First-principles data

lanthanum zirconium oxide (La4Zr3O12) [P1, #1], point defect Ni_Zr, site 1a at 0.84 0.7 0.46 by r²SCAN with HSE06 band edges → unpaired-electron count n_unp at a net charge of -3 1, unpaired-electron count n_unp at a net charge of -4 0.00
CaGaO(BO3) [Ccc2, #37], point defect Mg_Ga by r²SCAN with HSE06 band edges (remark: further charges may be stable) → unpaired-electron count n_unp at a net charge of 0 1, unpaired-electron count n_unp at a net charge of -1 0.00
ordered Cd0.2Zn0.8O [I-4m2, #119], point defect N_O, site 4f at 0 0.5 0.06 by r²SCAN with HSE06 band edges → unpaired-electron count n_unp at a net charge of 0 1, unpaired-electron count n_unp at a net charge of -1 0.00
Zn2VN3 [Cmc21], Zn vacancy by r²SCAN with HSE06 band edges (remark: further charges may be stable) → unpaired-electron count n_unp at a net charge of +4 0.00, unpaired-electron count n_unp at a net charge of +3 1, unpaired-electron count n_unp at a net charge of -2 0.00
molybdenum telluride (MoTe2) [P-6m2, #187], point defect Mo_Te, site 2g at 0 0 0.24 by r²SCAN+rVV10 with HSE06 band edges (remark: further charges may be stable) → unpaired-electron count n_unp at a net charge of +2 0.00, unpaired-electron count n_unp at a net charge of 0 2, unpaired-electron count n_unp at a net charge of -1 1
sodium platinum hydride (Na2PtH6) [Fm-3m, #225], point defect V_Na by r²SCAN with HSE06 band edges (remark: further charges may be stable) → unpaired-electron count n_unp at a net charge of +1 0.00, unpaired-electron count n_unp at a net charge of 0 1, unpaired-electron count n_unp at a net charge of -1 0.00
Cd3SeS2 [Fdd2, #43], point defect Se_Cd, site 16b at 0.01 0.08 0.5 by r²SCAN+rVV10 with HSE06 band edges → unpaired-electron count n_unp at a net charge of +2 0.00, unpaired-electron count n_unp at a net charge of +1 1, unpaired-electron count n_unp at a net charge of 0 0.00, unpaired-electron count n_unp at a net charge of -1 1, unpaired-electron count n_unp at a net charge of -2 0.00
calcium platinum tin oxide (Ca2PtSnO6) [P21/c, #14], point defect Li_Ca by r²SCAN with HSE06 band edges (remark: further charges may be stable) → unpaired-electron count n_unp at a net charge of 0 1, unpaired-electron count n_unp at a net charge of -1 0.00
xenotime-type HoAsO4, point defect N_O by r²SCAN with HSE06 band edges → unpaired-electron count n_unp at a net charge of +3 0.00, unpaired-electron count n_unp at a net charge of +2 1, unpaired-electron count n_unp at a net charge of 0 1, unpaired-electron count n_unp at a net charge of -1 0.00
MgGa2GeN4 [I-42m, #121], point defect V_Ge by r²SCAN with HSE06 band edges (remark: further charges may be stable) → unpaired-electron count n_unp at a net charge of +4 0.00, unpaired-electron count n_unp at a net charge of +3 1, unpaired-electron count n_unp at a net charge of +2 0.00, unpaired-electron count n_unp at a net charge of +1 1, unpaired-electron count n_unp at a net charge of 0 0.00, unpaired-electron count n_unp at a net charge of -1 3
Ca3AsCl3 [Pm-3m, #221], point defect Cl_As by r²SCAN+rVV10 with HSE06 band edges (remark: further charges may be stable) → unpaired-electron count n_unp at a net charge of +2 0.00, unpaired-electron count n_unp at a net charge of +1 1, unpaired-electron count n_unp at a net charge of 0 2
ordered GaAs0.25P0.75 [P-43m, #215], point defect P_i by r²SCAN with HSE06 band edges → unpaired-electron count n_unp at a net charge of +1 0.00, unpaired-electron count n_unp at a net charge of 0 1, unpaired-electron count n_unp at a net charge of -1 0.00
Sr2(NO3)(OH)3 [P-62m], interstitial Sr by r²SCAN with HSE06 band edges (remark: further charges may be stable) → unpaired-electron count n_unp at a net charge of +2 0.00, unpaired-electron count n_unp at a net charge of +1 1
2H-SiC, point defect Co_Si by r²SCAN with HSE06 band edges → unpaired-electron count n_unp at a net charge of +1 0.00, unpaired-electron count n_unp at a net charge of 0 1, unpaired-electron count n_unp at a net charge of -1 2, unpaired-electron count n_unp at a net charge of -2 3
Li5ReO6 [C2/m], Li vacancy, site 4h at 0 0.17 0.5 by r²SCAN with HSE06 band edges → unpaired-electron count n_unp at a net charge of +1 0.00, unpaired-electron count n_unp at a net charge of 0 1, unpaired-electron count n_unp at a net charge of -1 0.00
ZnAlAsSe [R3m, #160], point defect In_Zn by r²SCAN with HSE06 band edges → unpaired-electron count n_unp at a net charge of +1 0.00, unpaired-electron count n_unp at a net charge of 0 1, unpaired-electron count n_unp at a net charge of -1 0.00
cristobalite-type BPO4 [I-4, #82], point defect O_i by r²SCAN with HSE06 band edges (remark: further charges may be stable) → unpaired-electron count n_unp at a net charge of +1 1, unpaired-electron count n_unp at a net charge of 0 0.00, unpaired-electron count n_unp at a net charge of -1 1, unpaired-electron count n_unp at a net charge of -2 0.00
β-GeSe2 [P21/c, #14], point defect Br_Se, site 4e at 0.23 0.12 0.9 by r²SCAN+rVV10 with HSE06 band edges → unpaired-electron count n_unp at a net charge of +1 0.00, unpaired-electron count n_unp at a net charge of 0 1, unpaired-electron count n_unp at a net charge of -1 0.00
Mg6GeO8 [Fm-3m, #225], point defect N_O, site 24e at 0.23 0 0 by r²SCAN with HSE06 band edges → unpaired-electron count n_unp at a net charge of +2 3, unpaired-electron count n_unp at a net charge of +1 2, unpaired-electron count n_unp at a net charge of 0 1, unpaired-electron count n_unp at a net charge of -1 0.00
spinel Mg2GeO4, point defect O_i by r²SCAN with HSE06 band edges (remark: further charges may be stable) → unpaired-electron count n_unp at a net charge of +1 1, unpaired-electron count n_unp at a net charge of 0 0.00, unpaired-electron count n_unp at a net charge of -2 0.00
Mg2Ge3O8 [C2/m, #12], point defect Sb_Ge, site 4h at 0 0.26 0.5 by r²SCAN with HSE06 band edges → unpaired-electron count n_unp at a net charge of +1 0.00, unpaired-electron count n_unp at a net charge of 0 1, unpaired-electron count n_unp at a net charge of -1 0.00
strontium vanadium oxide (SrV2O6) [C2/m, #12], point defect Vac_O, site 4i at 0.02 0 0.68 by r²SCAN with HSE06 band edges (remark: further charges may be stable; The perfect crystal gains by a distortion that a defect or a carrier set off in another calculation, so it is probably unstable at 0 K, and these numbers are for the undistorted form) → unpaired-electron count n_unp at a net charge of +2 0.00, unpaired-electron count n_unp at a net charge of +1 1
InAl4Sb5 [Imm2], interstitial Al by r²SCAN+rVV10 with HSE06 band edges → unpaired-electron count n_unp at a net charge of +2 1, unpaired-electron count n_unp at a net charge of +1 0.00, unpaired-electron count n_unp at a net charge of 0 1
SrZr(PO4)2 [P-1], Zr on Sr's site by r²SCAN with HSE06 band edges (remark: further charges may be stable) → unpaired-electron count n_unp at a net charge of +2 0.00, unpaired-electron count n_unp at a net charge of +1 1
BaGa2Ge2O8 [P21/c, #14], point defect Ga_Ge, site 4e at 0.06 0.08 0.74 by r²SCAN with HSE06 band edges (remark: further charges may be stable) → unpaired-electron count n_unp at a net charge of 0 1, unpaired-electron count n_unp at a net charge of -1 0.00
clinoenstatite (MgSiO3) [P21/c], N on O's site, site 4e at 0.39 0.22 0.51 by r²SCAN with HSE06 band edges → unpaired-electron count n_unp at a net charge of +1 0.00, unpaired-electron count n_unp at a net charge of 0 1, unpaired-electron count n_unp at a net charge of -1 0.00
Sr2Sn [Pnma], V on Sr's site, site 4c at 0.15 0.25 0.57 by r²SCAN with HSE06 band edges → unpaired-electron count n_unp at a net charge of +1 2, unpaired-electron count n_unp at a net charge of 0 3, unpaired-electron count n_unp at a net charge of -1 4
sodium mercury phosphide (Na4HgP2) [R-3m, #166], point defect Hg_P by r²SCAN+rVV10 with HSE06 band edges (remark: further charges may be stable) → unpaired-electron count n_unp at a net charge of +1 0.00, unpaired-electron count n_unp at a net charge of 0 1
orthorhombic Ca2Sn, point defect B_Sn by r²SCAN with HSE06 band edges → unpaired-electron count n_unp at a net charge of 0 1, unpaired-electron count n_unp at a net charge of -1 0.00
cesium magnesium hydride (CsMgH3) [R-3m, #166], point defect Ba_Cs, site 6c at 0 0 0.21 by r²SCAN with HSE06 band edges (remark: further charges may be stable) → unpaired-electron count n_unp at a net charge of +1 0.00, unpaired-electron count n_unp at a net charge of 0 1
aluminum germanide (Al6Ge5) [R-3c, #167], point defect V_Ge, site 18e at 0.35 0 0.25 by r²SCAN with HSE06 band edges → unpaired-electron count n_unp at a net charge of 0 0.00, unpaired-electron count n_unp at a net charge of -1 1, unpaired-electron count n_unp at a net charge of -2 0.00, unpaired-electron count n_unp at a net charge of -3 1, unpaired-electron count n_unp at a net charge of -4 0.00
cubic InAs [F-43m, #216], In-site vanadium by r²SCAN+rVV10 with HSE06 band edges → unpaired-electron count n_unp at a net charge of 0 2